First-principles data

ReNa3Rb2O6 (C2/m), Na self-interstitial (Na_i) by r²SCAN with HSE06 band edges (remark: further charges may be stable) -> 0–0 transition energy for hole capture starting from charge state 0 2.47 eV, relaxation energy E_rel (hole capture, initial charge 0) 0.82 eV, mean phonon energy Eph for capture of a hole by the 0 charge state 75 meV, lower bound on the HR factor for hole capture at charge 0 10.9, classical hole capture barrier (q = 0) 0.83 eV, peak photon energy emitted if hole capture by the 0 charge state is radiative 1.65 eV
ZrP2O7 (Pnnm), substitutional Sc on the Zr site (Sc_Zr) by r²SCAN with HSE06 band edges (remark: further charges may be stable; The perfect crystal gains by a distortion that a defect or a carrier set off in another calculation, so it is probably unstable at 0 K, and these numbers are for the undistorted form) -> ZPL energy for electron capture by the 0 charge state 4.36 eV, relaxation energy for electron capture in charge state 0 1.42 eV, ⟨ħω⟩ (e⁻ capture, initial q = 0) 92 meV, classical energy barrier to non-radiative electron capture by the defect in charge state 0 1.51 eV, emission peak energy for radiative electron capture in charge state 0 2.94 eV, free-to-bound emission linewidth at 300 K (electron capture in charge state 0) 0.88 eV